formula & space group & theory & Weiss constant θ [K] \\
\hline
Y5Sc4Ga4 & I4/m & r2SCAN & 3.5 \\